Calculated properties

* Co(0001) on a lithiophosphate-structured Li₃PO₄(010) substrate: r²SCAN+rVV10 spacing 2.43 Å
* Ag(001) on YF3(001) (β-YF3 structure): r²SCAN+rVV10 spacing 2.28 Å
* Au(111) on a scheelite-structured SrMoO₄(001) substrate: r²SCAN+rVV10 spacing 2.53 Å
* Au(001) on a rock salt-structured MgO(001) substrate: r²SCAN+rVV10 spacing 2.75 Å